formula; symmetry; method; remark; elastic constant (C44) [GPa]; elastic constant (C55) [GPa]; elastic constant (C66) [GPa]
AgHf₂TeO₈; Cmmm, #65; r²SCAN; elastically unstable; -7.5; 64.3; 45.0